Simulation summary

compound; symmetry; case; functional; result
orthorhombic Cu3SeTe2; Pmmn, No. 59; -; r2SCAN+rVV10; "least plasma energy over polarisations 2.75 eV; share of sunlight that a flat surface absorbs 39 %; plasmonic quality −ε1/ε2 at 633 nm 2.33; reflectance at 633 nm 78 %; transmittance of daylight through a film 10 nm thick 81 %; contrast of the reflectance between polarisations at 633 nm 17 points"
CsKAu; Cmcm; -; r2SCAN; "least plasma energy over polarisations 1.61 eV; share of sunlight that a flat surface absorbs 68 %; transmittance of daylight through a film 200 nm thick 1 %; ratio of the second-greatest to the greatest of the three principal plasma energies 0.82"
orthorhombic Pd3Pt2SeZn; Pmm2, No. 25; wavelength: 633, thickness: 10; PBEsol; "least plasma energy over polarisations 1.97 eV; ratio of the second-greatest to the greatest of the three principal plasma energies 0.91; reflectance at 633 nm 69 %; plasmonic quality −ε1/ε2 at 633 nm 0.58; lightness L* 84; redness a* 4"
orthorhombic NaS6Th2; Pmm2, No. 25; -; r2SCAN+rVV10; "least plasma energy over polarisations 0.01 eV; share of sunlight that a flat surface absorbs 72 %; plasmonic quality −ε1/ε2 at 633 nm 0.00; reflectance at 633 nm 15 %; transmittance of daylight through a film 200 nm thick 39 %; contrast of the reflectance between polarisations at 633 nm 13 points"
Li4Zn3Ge; P-4m2; wavelength: 633, thickness: 10; PBEsol; "least plasma energy over polarisations 5.54 eV; ratio of the second-greatest to the greatest of the three principal plasma energies 1; reflectance at 633 nm 42 %; plasmonic quality −ε1/ε2 at 633 nm 0.09; lightness L* 69; redness a* 4"
cubic BaO3Ta; Pm-3m, No. 221; -; r2SCAN; "least plasma energy over polarisations 4.84 eV; share of sunlight that a flat surface absorbs 39 %; plasmonic quality −ε1/ε2 at 633 nm 1.67; reflectance at 633 nm 58 %; transmittance of daylight through a film 10 nm thick 85 %; contrast of the reflectance between polarisations at 633 nm 0 points"
hexagonal Al2BaMg3; P6/mmm, No. 191; wavelength: 250, thickness: 10; PBEsol; "least plasma energy over polarisations 4.10 eV; ratio of the second-greatest to the greatest of the three principal plasma energies 0.78; reflectance at 250 nm 70 %; plasmonic quality −ε1/ε2 at 250 nm 2.01; lightness L* 85; redness a* 0.00"
orthorhombic CuS; Cmcm; wavelength: 633, thickness: 10; PBE; "least plasma energy over polarisations 1.29 eV; width of the clear window above the lowest plasmon 0.25 eV; reflectance at 633 nm 20 %; plasmonic quality −ε1/ε2 at 633 nm 0.00; lightness L* 59; redness a* -12"
tetragonal CuGeMg; P4/nmm, No. 129; -; r2SCAN; "least plasma energy over polarisations 4.82 eV; share of sunlight that a flat surface absorbs 40 %; plasmonic quality −ε1/ε2 at 300 nm 0.50; reflectance at 300 nm 60 %; transmittance of daylight through a film 10 nm thick 55 %; contrast of the reflectance between polarisations at 300 nm 3 points"
cubic SrVO3; Pm-3m; -; r2SCAN; "least plasma energy over polarisations 3.26 eV; share of sunlight that a flat surface absorbs 67 %; share of daylight that a film 20 nm thick passes 79 %"
tetragonal GeInPd5; P4/mmm, No. 123; wavelength: 1550, thickness: 10; r2SCAN; "least plasma energy over polarisations 5.19 eV; reflectance at 1550 nm 63 %; plasmonic quality −ε1/ε2 at 1550 nm 0.12; lightness L* 84; redness a* 0.00; yellowness b* 3"
hexagonal FeN2W; P63/mmc, No. 194; wavelength: 633, thickness: 10; r2SCAN; "least plasma energy over polarisations 0.58 eV; ratio of the second-greatest to the greatest of the three principal plasma energies 1; reflectance at 633 nm 30 %; plasmonic quality −ε1/ε2 at 633 nm 0.00; lightness L* 63; redness a* 1"
hexagonal GaMg2Pd; P63/mmc, No. 194; wavelength: 633, thickness: 10; PBEsol; "least plasma energy over polarisations 3.62 eV; ratio of the second-greatest to the greatest of the three principal plasma energies 1; reflectance at 633 nm 65 %; plasmonic quality −ε1/ε2 at 633 nm 0.31; lightness L* 81; redness a* 5"
tetragonal Cl5PdZn; I-4, No. 82; wavelength: 633, thickness: 10; PBE; "least plasma energy over polarisations 0.15 eV; width of the clear window above the lowest plasmon 2.34 eV; reflectance at 633 nm 32 %; plasmonic quality −ε1/ε2 at 633 nm 0.00; lightness L* 59; redness a* 3"
rhombohedral In2SeTe; R-3m, No. 166; -; r2SCAN; "least plasma energy over polarisations 6.20 eV; share of sunlight that a flat surface absorbs 40 %; plasmonic quality −ε1/ε2 at 633 nm 0.00; reflectance at 633 nm 22 %"
Hf2HgB2Te; P3m1; wavelength: 1064, thickness: 10; r2SCAN; "least plasma energy over polarisations 2.30 eV; reflectance at 1064 nm 60 %; plasmonic quality −ε1/ε2 at 1064 nm 0.25; lightness L* 75; redness a* -1; yellowness b* 5"
Li3Pd4Pb; P4/mmm; wavelength: 633, thickness: 10; r2SCAN; "least plasma energy over polarisations 5.12 eV; reflectance at 633 nm 66 %; plasmonic quality −ε1/ε2 at 633 nm 0.76; lightness L* 82; redness a* 1; yellowness b* 5"
K3NaB3N3; P3; -; r2SCAN; "least plasma energy over polarisations 1.38 eV; share of sunlight that a flat surface absorbs 15 %; plasmonic quality −ε1/ε2 at 532 nm 6.30; reflectance at 532 nm 86 %; transmittance of daylight through a film 10 nm thick 95 %; contrast of the reflectance between polarisations at 532 nm 3 points"
rhombohedral C2N2NbZr3; R-3m, No. 166; -; r2SCAN; "least plasma energy over polarisations 5.73 eV; share of sunlight that a flat surface absorbs 33 %; plasmonic quality −ε1/ε2 at 800 nm 3.50; reflectance at 800 nm 88 %; transmittance of daylight through a film 10 nm thick 71 %; contrast of the reflectance between polarisations at 800 nm 4 points"
NiHgIn4; Cmmm; wavelength: 633, thickness: 10; PBEsol; "least plasma energy over polarisations 3.21 eV; reflectance at 633 nm 72 %; plasmonic quality −ε1/ε2 at 633 nm 0.61; lightness L* 87; redness a* 1; yellowness b* 0.00"
orthorhombic BiK; Imma, No. 74; -; r2SCAN; "least plasma energy over polarisations 1.71 eV; share of sunlight that a flat surface absorbs 51 %; plasmonic quality −ε1/ε2 at 1550 nm 0.00; reflectance at 1550 nm 33 %; contrast of the reflectance between polarisations at 1550 nm 47 points; ratio of the second-greatest to the greatest of the three principal plasma energies 0.67"
hexagonal Cl2PbZr; P-6m2, No. 187; -; r2SCAN+rVV10; "least plasma energy over polarisations 0.51 eV; share of sunlight that a flat surface absorbs 50 %; plasmonic quality −ε1/ε2 at 1550 nm 5.74; reflectance at 1550 nm 71 %; contrast of the reflectance between polarisations at 1550 nm 74 points"
orthorhombic GaHgTe5Tl2; Imm2, No. 44; -; r2SCAN+rVV10; "least plasma energy over polarisations 0.07 eV; share of sunlight that a flat surface absorbs 56 %; plasmonic quality −ε1/ε2 at 633 nm 0.00; reflectance at 633 nm 33 %"
cubic CaSn3; Pm-3m, No. 221; wavelength: 633, thickness: 10; PBE; "least plasma energy over polarisations 4.87 eV; reflectance at 633 nm 86 %; plasmonic quality −ε1/ε2 at 633 nm 2.00; lightness L* 93; redness a* -1; yellowness b* 5"